Computed values

r²SCAN+rVV10 run on In2ZrNb2S6 (space group R32) finished: Fermi-level spin polarization = -31 %
r²SCAN + SOC run on CuScOSe (space group P4/nmm) finished: S (undoped, τ ∝ 1/DOS, 900 K) = 423 uV/K
PBEsol run on In3Al2P2Sb3 (space group R3m), +1.5% biaxial strain in the (0001) plane finished: lowest optical-branch frequency at the BZ center (negative for an imaginary mode) = 29.28 cm⁻¹
r²SCAN+D3(BJ) run on KLaSi2O6 (space group Fm-3m) finished: lowest optical-branch frequency at the BZ center (negative for an imaginary mode) = 199.6 cm⁻¹, mean electronic dielectric constant ε∞ = 3.991, direction-averaged n(0) = 1.998, signed birefringence (nε − nω) = 0.000
r²SCAN+rVV10 run on RhBi4 (space group P4/nbm) finished: rhodium electric field gradient (Vzz) = -2.74 ×10²¹ V/m², ηQ(Rh) = 0.00, bismuth electric field gradient (Vzz) = -19.0 ×10²¹ V/m², ηQ(Bi) = 0.38, Bi NQCC (absolute value) = 194 MHz, highest nuclear quadrupole resonance frequency of bismuth = 31.9 MHz
r2SCAN run on CsCl-type YAu finished: calculated electronic band gap = 0.00 eV
r²SCAN with HSE06's shift run on (Ti0.7Te0.3)O2 glass (remark: a learned potential made the glass) finished: calculated E_Tauc = 3.646 eV, refractive index at 633 nm = 2.337
r²SCAN+rVV10 run on C8H8O4F2 (space group P-1) finished: formation energy relative to the convex hull = 305 meV/atom, E_coh = 4.81 eV/atom, D_calc = 1.74 g cm⁻³
r²SCAN+rVV10 and r²SCAN run on Ge8Se7S (space group P-1) finished: effective longitudinal optical phonon frequency = 27 meV
r2SCAN run on Ta3Rh3Pd2 (space group Pmmm) finished: D(EF) with spin-orbit interaction = 0.73 per eV per atom
r²SCAN+rVV10 with HSE06 band edges run on F-43m AlAs(110) on Fm-3m KBr(110) finished: valence-band edge of the film above that of the substrate = 2.07 eV, conduction-band edge of the film above that of the substrate = -1.47 eV
r²SCAN+rVV10 run on Ba3S4I2 (space group C2/m) finished: bulk modulus B = 21 GPa
r2SCAN run on Na2MoO4 (space group Fddd) finished: minimum Mo–O interatomic distance = 1.77 Å, minimum Na–O interatomic distance = 2.29 Å
r2SCAN run on SrPd2Zn5 (space group Immm) finished: imaginary part of the interband dielectric function at 3 eV = 4.4, imaginary part of the interband dielectric function at 5 eV = 4.0
r2SCAN run on Mg2Au4Ga (space group C2/m) finished: minimum Au–Ga interatomic distance = 2.59 Å, minimum Mg–Au interatomic distance = 2.67 Å
r²SCAN+rVV10 run on Rb3CeSc2Se6 (space group C2/m) finished: number of electrons in occupied 4p states per Rb atom = 6.0, barycentre of the filled part of the Rb 4p band referenced to the valence band edge Ev = -12.06 eV, number of electrons in occupied 5d states per Ce atom = 1.8, number of electrons in occupied 4f states per Ce atom = 1.2, barycentre of the filled part of the Ce 4f band referenced to the valence band edge Ev = -0.23 eV, number of electrons in occupied 3d states per Sc atom = 1.5
r2SCAN run on Ti2VAl (space group Fm-3m) finished: local magnetic moment on Ti = -0.18 μ_B, local magnetic moment on V = 1.95 μ_B, local magnetic moment on Al = -0.07 μ_B
r2SCAN run on CaAg2O4 (space group Pbcm) finished: silver electric field gradient (Vzz) = -4.89 ×10²¹ V/m², ηQ(Ag) = 0.77, calcium electric field gradient (Vzz) = -2.78 ×10²¹ V/m², ηQ(Ca) = 0.67, Ca NQCC (absolute value) = 2.74 MHz, highest nuclear quadrupole resonance frequency of calcium = 0.560 MHz
r²SCAN with HSE06 band edges run on CuAu-ordered Ga2AsP, Si replacing Ga (SiGa) finished: trap level Et − Ev (1+/0) = 1.86 eV, trap depth Ec − Et (1+/0) = 0.03 eV
HSE06 run on Er5Ru2O12 (space group C2/m) (remark: 4f levels left out) finished: calculated min. direct gap = 2.32 eV
HSE06 run on CaF2 (space group Fm-3m), La on Ca's site next to interstitial F finished: trap level Et − Ev (1+/0) = 1.22 eV, trap depth Ec − Et (1+/0) = 8.23 eV
r²SCAN+rVV10 run on C12H8N2O6S (space group P21) finished: sulfur electric field gradient (Vzz) = 2.30 ×10²¹ V/m², ηQ(S) = 0.56, S NQCC (absolute value) = 3.86 MHz, highest nuclear quadrupole resonance frequency of sulfur = 2.03 MHz
r2SCAN run on La3ScSi2 (space group Immm) finished: volume-normalised absorption cross-section of a small spherical particle in water over 400–700 nm = 17 μm²/μm³, volume-normalised absorption cross-section of a small spherical particle in water over 700–1350 nm = 5.8 μm²/μm³
r²SCAN+rVV10 run on C12H10B2N2O2 (space group P21/c) finished: C44 = 10.0 GPa, C55 = 5.7 GPa, C66 = 10.5 GPa, C15 = -2.0 GPa, C25 = 0.3 GPa, C35 = -5.5 GPa